compound; space group; system; theory; remark; result
CdTaSbO6; P-31c; -; r2SCAN; -; "mh (∥ ab) 2.7 m_0; hole effective mass along the c axis 2.6 m_0"
intermetallic PdAuZnAl; F-43m; -; r2SCAN; -; "real permittivity ε′ at 633 nm -10; ε2 at 633 nm 1.4"
La6PtZn5; Cmmm; -; r2SCAN; -; "hyperbolic window width 0.00 eV; mean interband ε″ (800–2500 nm) 38"
potassium barium plutonium bromide K2BaPuBr8; P2/m; -; r²SCAN+U; -; "EFG tensor eigenvalue Vzz for K 1.89 ×10²¹ V/m²; ηQ(K) 0.05; abs(CQ) for K 2.76 MHz; highest ν_NQR(K) 1.38 MHz; EFG tensor eigenvalue Vzz for Ba -13.3 ×10²¹ V/m²; ηQ(Ba) 0.77"
NaV(SO4)2; C2/m; -; r²SCAN+U; -; max. atomic-sphere spin moment ms 1.57 μB
lithium calcium neptunium chloride Li2CaNpCl8; P-1; -; r²SCAN+U; -; "Np 6d orbital occupancy per atom 2.1; Np 5f orbital occupancy per atom 3.8; centroid of the occupied Np 5f PDOS (E_VBM = 0) -0.81 eV; Cl 3p orbital occupancy per atom 5.5; centroid of the occupied Cl 3p PDOS (E_VBM = 0) -1.43 eV"
KCu7W8O32; C2; -; r²SCAN+U; the magnetic order is undecided; "maximum local magnetic moment 1.01 μB; magnetic polarization J 0.04 T; energy change from FM to the most stable non-FM ordering -5 meV per magnetic atom"
SiPN3; Cc; -; r2SCAN; -; "wavenumber ν̃ of the most intense IR line 1331 cm^-1; infrared intensity IIR of the strongest IR-active phonon 1128 km/mol; total intensity of the IR-active modes 7236 km/mol; frequency of the highest polar LO mode 1487 cm^-1"
Ag3Zn2Al2; P-1; -; r2SCAN; -; "second-order elastic constant C24 19.0 GPa; second-order elastic constant C25 0.2 GPa; second-order elastic constant C26 -1.6 GPa; second-order elastic constant C34 -7.3 GPa; second-order elastic constant C35 0.6 GPa; second-order elastic constant C36 -0.9 GPa"
γ-ZrH; -; -; r2SCAN; -; number of electrons per f.u. not assigned to any atom 0.02
lutetium magnesium iron oxide Lu2MgFeO6; P-1; -; r²SCAN+U; -; "hull distance 109 meV per atom; calculated density 7.95 g/cm³"
strontium manganese gallium oxide SrMnGa2O6; Pnma; -; r²SCAN+U; the magnetic order is undecided; "maximum local magnetic moment 2.66 μB; magnetic polarization J 0.27 T; energy change from FM to the most stable non-FM ordering 0.0 meV per magnetic atom"
amorphous Te-Ge-Sb (29 at.% Ge and 7 at.% Sb, balance Te); -; -; r²SCAN+rVV10; a learned potential made the glass; "harmonic phonon specific heat at 500 K 0.222 J/g·K; harmonic phonon specific heat at 600 K 0.223 J/g·K"
magnesium gallium arsenide Mg5Ga2As6; Pbam; -; r2SCAN; -; mean energy of the filled arsenic 4p states measured from the Fermi level -3.20 eV
Mg3As2; Ia-3; interstitial H; r²SCAN with HSE06 band edges; -; "transition level ε(1+/1-) measured from the VBM 1.10 eV; transition level ε(1+/1-) measured down from the CBM 0.95 eV"
silver cadmium oxide Ag2CdO4; I41/amd; -; DD-r²SCANH with spin-orbit coupling; -; computed band gap 2.0 eV
zinc cobalt iron oxide Zn3CoFe8O16; P-4m2; -; r²SCAN+U; without LO-TO splitting; ω_max(Γ) 662 cm^-1
C9H6N3O7Tb; P-1; -; r²SCAN+rVV10 shifted to the HSE06 gap; -; "n(0) 1.81; ε∞ 3.26; refractive index at a wavelength of 589 nm 1.87; Δn (long-wavelength limit) 0.334; optical anisotropy Δn (589 nm) 0.392; Abbe's number 16"
intermetallic K2LiBi; Cmcm; -; optPBE-vdW; -; E_f -0.5 eV atom⁻¹
lithium chromium vanadium oxide Li2CrVO4; C2/m; -; r²SCAN+U shifted to the HSE06 gap; -; "n(0) 2.07; ε∞ 4.27; refractive index at a wavelength of 589 nm 2.14; Δn (long-wavelength limit) 0.280; optical anisotropy Δn (589 nm) 0.389; Abbe's number 13"
zirconium iron antimonide Zr10FeSb5; C2; scandium-on-zirconium substitution (Sc_{Zr}) (6-fold site), 1 in 20; PBEsol+DMFT; -; "maximum PM-phase persistent d-shell moment 1.047 μB; largest instantaneous d-electron local moment 2.057 μB"
zirconium nickel germanide ZrNiGe; Pnma; -; r2SCAN; metallic, and in good metals electrons carry most of the heat; "Pugh's ratio B/G 1.80; longitudinal speed of sound 5.97 km s⁻¹; transverse speed of sound 3.37 km s⁻¹; average speed of sound 3.75 km s⁻¹; ΘD 448 K; minimum lattice thermal conductivity κ_min 1.1 W/(m·K)"
TaPtTe5; Cmcm; -; r²SCAN + spin-orbit coupling; The undoped crystal's own electrons and holes change the coefficient by 10 μV/K or more up to 10²¹ per cm³ at 300 K, up to 10²¹ at 600 K and up to 10²¹ at 900 K, and the second set's often at heavier doping and lower temperature too. Those values, of which some even have their sign reversed, hang on the overlap, and on giving electrons and holes the same relaxation time. r2SCAN can close a real gap; "intrinsic Seebeck coefficient at 300 K with DOS scattering 5 uV/K; intrinsic Seebeck coefficient at 600 K with DOS scattering 2 uV/K; intrinsic Seebeck coefficient at 900 K with DOS scattering 0 uV/K"
Sc2CrRu3; P63/mmc; 99Ru Mössbauer spectrum; r2SCAN; -; "Ru Mössbauer shift δ (w.r.t. Ru metal) 0.23 mm/s; quadrupole coupling eQV_zz at the Ru site 0.21 mm/s; EFG tensor eigenvalue Vzz for Ru 2.69 ×10²¹ V/m²; ηQ(Ru) 0.29"